Simulation summary

- MgCu2Si2 (I4/mmm): r2SCAN imaginary part of the dielectric constant due to interband transitions at 3 eV 14, imaginary part of the dielectric constant due to interband transitions at 5 eV 7.5
- cinnabar-type HgSe (P3_221), point defect Pb_Hg, 1 in 12: vdW-DF3-opt2 (remark: doubtful: it includes the strain energy of another functional's geometry) substitution energy E_sub -0.40 eV
- Fm-3m CaS(100) on Fm-3m LiF(100): r²SCAN+rVV10 W_sep 0.378 J m-2, smallest cross-interface atomic separation 2.58 angstrom, interface dipole Δ 1.17 eV
- MgNiIr4Ga2 (P4/mmm): r2SCAN formation energy -0.38 eV/atom
- Sn2HgO2Cl2 (C2/m): r²SCAN+rVV10 softest optical mode frequency at q = 0 (negative if unstable) 30.99 1/cm
- CuPt-type Ga2AsSb, +3% biaxial strain in the (0001) plane, other dimensions held: r2SCAN mean nearest-neighbour distance 2.549 angstrom, min. As–1NN distance 2.476 angstrom, first-shell As bond distance (max.) 2.595 angstrom
- LaU2O6 (P2_1): r²SCAN+U effective mass of electrons 9.30 m_0
- Cs2ReBr2Cl4 (I4/mmm): r²SCAN+rVV10 per-atom electron population of the occupied Cl(3p) states 5.5, occupied Cl 3p band centre relative to the VBM -2.70 eV
- Na3WF8 (C2/c): r²SCAN+U effective mass of electrons 11.00 m_0
- SbSe (P2_1/m): r²SCAN+rVV10 energy above the convex hull of competing phases 23 meV atom⁻¹
- RbFe2S3 (Cmcm): r2SCAN phonon contribution to the Helmholtz free energy (T = 50 K) 36 meV atom⁻¹, phonon contribution to the Helmholtz free energy (T = 100 K) 31 meV atom⁻¹, phonon contribution to the Helmholtz free energy (T = 200 K) 11 meV atom⁻¹, phonon contribution to the Helmholtz free energy (T = 298 K) -19 meV atom⁻¹, phonon contribution to the Helmholtz free energy (T = 600 K) -153 meV atom⁻¹, phonon contribution to the Helmholtz free energy (T = 1000 K) -389 meV atom⁻¹
- TiZn16 (Cmcm): r2SCAN plasma frequency 3.67 eV, vF,rms 5.53 ×10⁵ m/s, product of electrical resistivity ρ and carrier mean free path λ 21.5 ×10⁻¹⁶ Ω m², lowest plasma frequency ωp 3.17 eV, largest principal value of ωp 4.05 eV, electrical resistivity times electron mean free path (ρ·λ) for transport along the best axis 17.6 ×10⁻¹⁶ Ω m²
- Co2Pd2Pt5 (P-1): r2SCAN K0 216 GPa
- cubic CsK2Sb: r²SCAN+rVV10 shifted to the HSE06 gap direct contribution to the absorption coefficient at 589 nm 12 per μm, ideal solar cell efficiency for a 0.5 μm thick absorber with direct absorption only 26.6 %
- HgZn4SeTe4 (R3m): Stillinger-Weber (force field) average volume per atom 28.1 Å³ per atom
- ScTiP2 (P4/mmm): r2SCAN density 3.770 g/cm³, mean nearest-neighbour distance 2.561 angstrom, cell length a 3.648 angstrom, length of lattice vector c 5.121 angstrom, Ti-site bond length averaged over the 6 nearest neighbours 2.573 angstrom